formula & space group & theory & remark & result \\
\hline
cinnabar HgTe & P3121 & PET-OMAD-S (machine-learned potential) & - & cell volume V 179.2 Å³; number of formula units Z 3 \\
NbFeSb & F-43m & MS-B86bl & - & cell volume V (12 atoms) 206.5 Å³ \\
K$_2$Zn$_3$Bi$_3$ & P6$_3$/mcm & r2SCAN+rVV10 & - & cell volume V (Z = 2) 584.6 Å³ \\
Ba$_2$ZrSnO$_6$ & P4/mmm & SevenNet-l3i5 (machine-learned potential) & - & cell volume V 150.2 Å³; number of formula units Z 1 \\
SrLa$_3$SnSe$_3$ & Pm$\bar{3}$m & r2SCAN+rVV10 & - & cell volume V 245.4 Å³; number of formula units Z 1 \\
InAl$_2$PSb$_2$ & Imm2 & HSE06 & - & cell volume V (12 atoms) 333.8 Å³; volume per atom 27.82 Å³ \\
Sr$_2$NiPt$_3$SiGe$_3$ & P$\bar{4}$m2 & r2SCAN & - & cell volume V 188.8 Å³; number of formula units Z 1 \\
CaHf2N3 & Immm & r2SCAN & - & cell volume V 168.5 Å³; number of formula units Z 2 \\
Ga$_5$AlPAs$_5$ & P3m1 & PBEsol & - & cell volume V 266.8 Å³; number of formula units Z 1 \\
4H hexagonal silver & - & SCC-DFTB (tight binding) & - & cell volume V 77.12 Å³; number of atoms in the cell 4 \\
Na$_2$Li$_2$CrO$_4$ & Cmcm & PBE+U & - & cell volume V 428.0 Å³; number of formula units Z 4; volume per atom 11.89 Å³ \\
Ge3S4Te2 & P3m1 & rev-vdW-DF2 & - & cell volume V 200.3 Å³; number of formula units Z 1; volume per atom 22.25 Å³ \\
Al2SeS & P-6m2 & PBE+D3(BJ) & - & cell volume V 183.1 Å³; number of atoms in the cell 8 \\
PbF$_2$ (lead fluoride) & C2/m & PBE & - & cell volume V 207.1 Å³; number of atoms in the cell 12; volume per atom 17.26 Å³ \\
ZrTiClF$_5$ & I4mm & r2SCAN & not the ground state & cell volume V 304.8 Å³; number of formula units Z 2 \\
YIr$_2$In & P6$_3$/mmc & r2SCAN & - & cell volume V (Z = 2) 158.6 Å³; volume per atom 19.82 Å³ \\
HfZrAg & I4mm & PET-OMat-S (machine-learned potential) & - & cell volume V (6 atoms) 126.8 Å³; volume per atom 21.13 Å³ \\
WCoIr & Imm2 & HSE06 & doubtful: it relaxed to a cell whose proportions differ from the given one's by over 8% & cell volume V 83.49 Å³; number of formula units Z 2 \\
Hf$_3$RuOs$_2$ & P4/mmm & r2SCAN & - & cell volume V (6 atoms) 101.7 Å³ \\
SbPTe & P4/nmm & HSE06+D3(BJ) & - & cell volume V (6 atoms) 138.1 Å³ \\
PtAu & R-3m & PBEsol & - & cell volume V (hexagonal axes) 96.14 Å³; number of formula units Z 3 \\
BeThN$_2$ & I$\bar{4}$2d & r2SCAN & - & cell volume V 192.2 Å³; number of formula units Z 4 \\
SnSi & F-43m & LAK & - & cell volume V 227.2 Å³; number of atoms in the cell 8; volume per atom 28.40 Å³ \\
Ba$_5$Sb$_2$O$_2$ & P4/mmm & r2SCAN+rVV10 & - & cell volume V 298.1 Å³; number of atoms in the cell 9; volume per atom 33.12 Å³ \\
InB$_2$P$_2$Sb & P3m1 & r2SCAN & - & cell volume V (Z = 1) 109.8 Å³; volume per atom 18.31 Å³ \\
Na$_3$LiB$_4$C$_4$ & P$\bar{6}$m2 & HSE06 & - & cell volume V 109.1 Å³; number of formula units Z 1 \\
Mg4La4CdHg3In4 & P-43m & HSE06 & - & cell volume V 420.9 Å³; number of atoms in the cell 16 \\
ZnHfO$_3$ & Cm & SevenNet-l3i5 (machine-learned potential) & - & cell volume V (20 atoms) 253.5 Å³; volume per atom 12.67 Å³ \\
Ti3Ni4Bi4 & I-42m & HSE06 & - & cell volume V 424.2 Å³; number of formula units Z 2 \\
BP (boron phosphide) & P6$_3$/mmc & rev-vdW-DF2 & - & cell volume V 63.64 Å³; number of formula units Z 2 \\
GeBi$_3$SbTe$_7$ & P3m1 & optB88-vdW & - & cell volume V 405.1 Å³; number of formula units Z 1; volume per atom 33.76 Å³ \\
CrAuTe4 & P2/m & PBEsol & not the ground state & cell volume V (Z = 1) 156.7 Å³ \\